Formula & Space group & Theory & Remark & Result \\
\hline
amorphous ZrLaO$_x$N$_y$ (Zr:La = 62:38, O:N = 78:22) & - & r2SCAN+rVV10 & a learned potential made the glass & density 5.702 g/cm³; Young's modulus 104 GPa; mean coordination of the cations 6.15; mean bond length 2.285 Å; formation energy -3.21 eV/atom \\
BaGaH$_5$ & P2$_1$ & r²SCAN & - & density 3.59 g/cm³ \\